{"compound": "(31-42) Ho7PtI12 surface", "space_group": "R-3, #148", "system": "outermost layer Ho, subsurface Ho5PtI12", "method": "r2SCAN+rVV10", "Δz of surface Ho (positive away from the slab center) [Å]": -0.47}
{"compound": "AgC2N3", "space_group": "Pnma", "system": "(001) surface, ending in N over CN and AgC", "method": "r2SCAN+rVV10", "Δz of surface N (positive away from the slab center) [Å]": -0.02}
{"compound": "iron cobaltite (Co2FeO4)", "space_group": "Imma, #74", "system": "(011) slab, outermost layer half a layer of Fe, subsurface Co", "method": "r2SCAN+U", "Δz of surface Fe (positive away from the slab center) [Å]": -0.15}